Task: estimate the DFT-r2SCAN result for ZrTbSe2 (R-3m, no. 166).
Answer: volume 22.3 Å³ per atom

Task: estimate the DFT-r2SCAN result for Ba4Mg(CN2)4F2 (P21/c).
Answer: distance to the convex hull 0.0 meV/atom, cohesive energy Ec 5.67 eV per atom and ρ 4.47 g/cm^3

Task: estimate the DFT-HSE06 result for Ti2NiAu (P4mm) (-1.2% biaxial strain in the (100) plane).
Answer: average DOS within approximately ±0.2 eV of the Fermi level 0.480 states/eV per atom, average Fermi velocity 4.191 10⁵ m/s, E(ε) − E(0) 2.767 meV/atom and average of the two in-plane principal stresses (tension taken as positive) -2.468 GPa

Q: What does the study of a defect in HSE06 (with r²SCAN+rVV10's lattice and size correction) give for the V_Hg defect in CdHg3Se4 (Pmn21, no. 31)?
A: The depth of the defect donor level from the conduction band edge (HSE06 hybrid functional) is 0.02 eV and the HSE06 ionization energy of the deepest defect level, measured from the nearer band edge is 0.02 eV.

Task: estimate the r²SCAN+rVV10 result for GaNiTe2 (I-42d, no. 122).
Answer: density of electronic states at εF 0.55 per eV per atom

Q: What does DFT-r2SCAN give for NASICON-type TlTi2P3O12?
A: The avg. Bader charge (Tl) is 0.87 e, the avg. Bader charge (Ti) is 2.48 e, the avg. Bader charge (P) is 3.91 e and the avg. Bader charge (O) is -1.46 e.

Q: What does HSE06 + SOC give for p-type conduction in Ga2Ba3Sb4 (C2/m, no. 12)?
A: The 600 K Seebeck coefficient when doped to 1e+19 carriers per cubic centimeter is -3 uV/K and the 600 K Seebeck coefficient when doped to 1e+21 carriers per cubic centimeter is 45 uV/K.

Task: estimate the DFT-r2SCAN result for Co2MnNb (Fm-3m, no. 225).
Answer: volume-specific absorption cross-section σ_abs/V of a small sphere in H₂O (400–700 nm) 6.8 μm²/μm³ and volume-specific absorption cross-section σ_abs/V of a small sphere in H₂O (700–1350 nm) 5.1 μm²/μm³

Q: What does DFT-r2SCAN give for YCu6O8Cl (Fm-3m)?
A: The d ln μ/d ln V of the magnetic moment μ is 0.22 and the bulk modulus of elasticity is 157 GPa.

Q: What does DFT-r2SCAN give for IrTi4S8 (C2/m, no. 12)?
A: The plasma energy ħω_p is 2.18 eV, the rms Fermi velocity ⟨v_F²⟩^(1/2) is 2.55 ×10⁵ m/s, the figure of merit ρ0λ is 28.2 ×10⁻¹⁶ Ω m², the smallest intraband plasma frequency is 1.81 eV, the highest plasma frequency ωp in any direction is 2.53 eV and the figure of merit ρλ along the optimal transport axis is 21.5 ×10⁻¹⁶ Ω m².

Task: estimate the DFT-r2SCAN result for CaLaB5O10 (P21/c).
Answer: number of 5d electrons per lanthanum atom in filled states 1.0, occupied La 5d band center relative to the valence band maximum -2.79 eV, number of 4f electrons per lanthanum atom in filled states 0.2, occupied La 4f band center relative to the valence band maximum -1.89 eV, number of 2p electrons per boron atom in filled states 1.1 and occupied B 2p band center relative to the valence band maximum -5.08 eV

Q: What does r²SCAN with HSE06 band edges give for the Ge_Sn defect in MgAgAs-type hafnium nickel tin (in the growth that favours it most)?
A: The defect formation energy at mid-gap is 0.22 eV.

Q: What does DFT-r2SCAN give for Al4La (Imma, no. 74)?
A: The density of electronic states at εF is 0.30 per eV per atom.

Task: estimate the DFT-r2SCAN result for an AlCo4Fe2Ge(100) slab (Amm2, no. 38).
Answer: surface energy γ 2.30 J m-2

Task: estimate the r²SCAN+rVV10 result for boron sulfide (B2S3) (P21/c, no. 14).
Answer: number of 2p electrons per boron atom in filled states 2.3, number of 3p electrons per sulfur atom in filled states 4.2 and occupied S 3p band center relative to the valence band maximum -2.75 eV

Task: estimate the DFT-r2SCAN result for RuHfSr3O7 (I4mm, no. 107).
Answer: ρ 6.50 g/cm^3

Task: estimate the DFT-r2SCAN result for Bi2AgS3F (P21/m, no. 11).
Answer: distance to the convex hull 48 meV/atom, cohesive energy Ec 3.19 eV per atom, ρ 6.97 g/cm^3 and SOC-corrected formation energy -0.639 eV per atom

Q: What does r²SCAN with HSE06 band edges give for Sn on In's site in Bi3InMo2O12 (C2/c) (remark: further charges may be stable)?
A: The ZPL position for hole capture by a center of charge 0 is 3.18 eV, the Franck–Condon shift for hole capture at charge 0 is 0.88 eV, the mean phonon energy Eph for capture of a hole by the 0 charge state is 72 meV, the lower-bound estimate of the Huang–Rhys parameter S for hole trapping in charge state 0 is 12.2, the crossing-point barrier for nonradiative multiphonon hole capture by the center in charge state 0 is 1.50 eV and the emission maximum assuming radiative hole capture by a center of charge 0 is 2.30 eV.

Task: estimate the DFT-r2SCAN result for VScB3 (Cmcm, no. 63).
Answer: ε2^inter(0.5 eV) 40, ε2^inter(0.75 eV) 21, ε2^inter(1 eV) 18, ε2^inter(1.25 eV) 18, ε2^inter(1.5 eV) 18 and ε2^inter(2 eV) 19

Task: estimate the DFT-r2SCAN result for Al2Ca8Ge (Immm, no. 71).
Answer: avg. Bader charge (Ca) 1.16 e, avg. Bader charge (Al) -3.16 e and avg. Bader charge (Ge) -3.00 e

Q: What does DFT-r2SCAN give for diffusion of interstitial Sb in ordered zinc-blende GaInAs2 (charge state +1) (remark: The search reached its limit of time before it had tried every likely hop, so a lower path is likelier than usual)?
A: The migration energy barrier along the [1 0 0] direction is 0.95 eV, the upper bound on the migration barrier in the (0 0 1) plane is 1.17 eV and the Em (3D, upper bound) is 1.47 eV.

Task: estimate the DFT-r2SCAN result for Zn5Pd3La2 (Ibam, no. 72).
Answer: avg. Bader charge (La) 1.59 e, avg. Bader charge (Pd) -0.98 e and avg. Bader charge (Zn) -0.04 e

Q: What does r²SCAN+rVV10 give for a self-trapped hole (STH) in AlMg2AgTe4 (I-42m, no. 121) (remark: no self-trapped carrier was found)?
A: The stabilisation energy of the self-trapped state is 0.00 eV.

Q: What does DFT-r2SCAN give for SnPbSeTe (R3m, no. 160) (remark: doubtful: the cell's symmetry or starting geometry may have kept it from a lower structure)?
A: The lowest q = 0 optical phonon frequency ν_opt (minus sign if imaginary) is -33.04 cm-1.